First-principles data

rhombohedral Ti-Co-Be compound Ti3CoBe8 [R3m] by r2SCAN => L* value 80, a* 1, CIELAB yellow-blue coordinate b* 2, C*_ab 2
Pm-3m BaMoO3(111) on Pmmn Cu3Sn(100) by r2SCAN+rVV10 => W_sep 2.71 J m-2, shortest distance across the interface 2.53 angstrom, interfacial contact potential -0.589 eV
Rb2PtS2(011) (Immm)/Cu2HgSiTe4(103) (I-42m) heterojunction by r2SCAN+rVV10 with HSE06 band edges => E_v(film) - E_v(substrate) 0.0480 eV, E_c(film) - E_c(substrate) 1.76 eV
hexagonal zinc(II) sulfide [P6_222] by rVV10 => computed energy gap 1.20 eV; vs measured: ZnS (phase not stated): band gap 3.66 eV (direct, bulk)